DFT results

Mg2CuGa (P21/m, no. 11) was studied in r2SCAN meta-GGA, where its ε2^inter(0.5 eV) equals 84, its ε2^inter(0.75 eV) equals 47, its ε2^inter(1 eV) equals 34, its ε2^inter(1.25 eV) equals 23, its ε2^inter(1.5 eV) equals 22 and its ε2^inter(2 eV) equals 25. Within r2SCAN meta-GGA, MoPd14Cu (P4/mmm, no. 123) is found to have an average Bader volume per Mo atom of 13.0 Å³, an average Bader volume per Pd atom of 15.1 Å³ and an average Bader volume per Cu atom of 11.2 Å³. Within DD-RSH-CAM, Mg on Y's site in YAlO3 (Pnma) (remark: further charges may be stable) is found to have a transition level (+/-) above Ev of 1.86 eV and a transition level (+/-) below Ec of 7.08 eV. ScTiSnC (P-3m1) was studied in r2SCAN meta-GGA, where its reflectivity (450 nm) equals 44 %, its reflectivity (550 nm) equals 52 %, its reflectivity (633 nm) equals 52 % and its reflectivity (650 nm) equals 54 %. MgCuZn2 (Cmmm, no. 65) was studied in r2SCAN meta-GGA, where its near-Fermi-level density of states (DOS, window half-width ≈ 0.2 eV) equals 0.295 states/eV per atom, its Fermi-surface average of vF equals 11.38 10⁵ m/s, its direction-averaged Drude plasma frequency equals 9.064 eV and its mean ρ0 × λ over crystal directions equals 7.750 10⁻¹⁶ Ω m². MgWSe4 (P2/c) was studied in r2SCAN meta-GGA, where its min. optical phonon freq. at Γ (imag. as negative) equals 37.08 1/cm. Within r2SCAN+U+rVV10, NaFeCl4 (P212121, no. 19) is found to have an average Bader charge of Na of 0.90 e, an average Bader charge of Fe of 1.62 e and an average Bader charge of Cl of -0.63 e. Within r2SCAN meta-GGA, TiNbMn2 (P4/mmm, no. 123) is found to have a real part of the dielectric function at 633 nm of 17 and an ε2 at 633 nm of 29. NaLi2SbCl6 (R3) was studied in r2SCAN meta-GGA, where its average electron effective mass equals 1.50 m0. melilite-type Ca2ZnGe2O7 was studied in r2SCAN meta-GGA, where its bulk-to-shear modulus ratio equals 4.81, its longitudinal wave speed cL equals 5.25 km s⁻¹, its transverse wave speed cT equals 2.12 km s⁻¹, its vm equals 2.40 km s⁻¹, its θ_Debye equals 299 K and its minimum lattice thermal conductivity κ_min equals 0.93 W/(m K). BaCoO3 (C2, no. 5) was studied in r2SCAN+U, where its saturation magnetic polarisation Js equals 0.061 T. Within HSE06 hybrid DFT, Cs4SrCl6 (R-3c, no. 167) is found to have a calculated minimum direct energy gap of 6.39 eV and a calculated band-gap energy (incl. SOC) of 6.34 eV. Pd4InSb12 (Im-3, no. 204) was studied in r2SCAN+rVV10, where its DOS at EF equals 0.54 per eV per atom. Within r2SCAN meta-GGA, CrRuAs2 (Pmn21, no. 31) is found to have a DOS at EF of 0.37 per eV per atom. Within optPBE-vdW, WIn2OF5 (I4mm, no. 107) (at a pressure of 3 GPa) is found to have a near-Fermi-level density of states (DOS, window half-width ≈ 0.2 eV) of 0.610 states/eV per atom. Within HSE06 hybrid DFT, InGaAsP (P-4m2, no. 115) (remark: without LO-TO splitting) is found to have an ω_max(Γ) of 352 1/cm. Within DFT-LDA, a sheet of Nb3TeCl7 (P-3m1) (2 layers) is found to have a conduction band minimum below the vacuum level of 4.8 eV. Ba2Ru7O18 (P-1, no. 2) was studied in HSE06 hybrid DFT (remark: doubtful: it includes the strain energy of another functional's geometry), where its heat of formation equals -1.2 eV per atom. An oxygen interstitial in TeO2 (C2/c, no. 15) (growth conditions giving the lowest defect formation energy) was studied in r2SCAN+rVV10 with HSE06 band edges (remark: further charges may be stable), where its defect formation energy at mid-gap equals 1.68 eV. bridgmanite (MgSiO3) (Pnma) was studied in AFQMC on cohesion (against r2SCAN), where its ΔE_coh (AFQMC − DFT) equals -0.01 eV per atom. CaC2S2O6F6 (R-3, no. 148) was studied in r2SCAN+rVV10 and r2SCAN, where its frequency of the most intense IR-active phonon equals 1232 1/cm, its IIR of the strongest band equals 3479 km/mol, its total integrated IR intensity equals 6695 km/mol and its highest longitudinal-optic (LO) polar mode frequency equals 1311 1/cm. TaNi8 (I4/mmm, no. 139) was studied in r2SCAN meta-GGA (remark: metallic, and in good metals electrons carry most of the heat), where its bulk-to-shear modulus ratio equals 2.39, its longitudinal wave speed cL equals 5.75 km s⁻¹, its transverse wave speed cT equals 2.98 km s⁻¹, its vm equals 3.34 km s⁻¹, its θ_Debye equals 445 K and its minimum lattice thermal conductivity κ_min equals 1.3 W/(m K). Within r2SCAN+U, Fe5O8 (Cc) is found to have a calculated band-gap energy of 0.3 eV. Within SevenNet-l3i5 (machine-learned potential), YZnAsO (P4/nmm) is found to have a heat of formation of -1.8 eV per atom.